Calculated properties

crystal  symmetry  method  ε$_{1}$ at 633 nm  Im(ε) at 633 nm
Ta3Ru  Pm-3n  DFT-r2SCAN  8.2  39
tetragonal Sc$_{5}$AgZn$_{4}$  P4/mmm  DFT-r2SCAN  0.12  15
Zn2InGa9  P6/mmm  DFT-r2SCAN  -41  28
monoclinic Sr$_{2}$PtAg  P2$_{1}$/m  DFT-r2SCAN  -1.8  15